- orthorhombic GaAlN2 (Pmc21): HSE06 cell volume V 86.96 Å³, number of formula units Z 2
- CdHgSe2 (P-4m2): MACE-MPA-0 (machine-learned potential) cell volume V 122.8 Å³, number of formula units Z 1, volume per atom 30.71 Å³
- monoclinic La4SbP2Te (P2/m): r²SCAN unit cell volume 248.8 Å³, number of formula units Z 1, volume per atom 31.11 Å³
- SrGePN3 (Ama2): r²SCAN volume of the unit cell (24 atoms) 330.0 Å³
- monoclinic AgZnGaS3 (Cm): r²SCAN cell volume 250.4 Å³, number of atoms in the cell 12, volume per atom 20.87 Å³
- monoclinic ordered W0.6Mo0.4 (C2/m): PBEsol cell volume V 155.6 Å³, number of atoms in the cell 10, volume per atom 15.56 Å³
- orthorhombic BaHgSiS4 (Ama2): r2SCAN+rVV10 cell volume 722.1 Å³, number of formula units Z 4
- hexagonal CaMg14Nb (P-6m2): PBEsol conventional cell volume (16 atoms) 363.0 Å³, volume per atom 22.69 Å³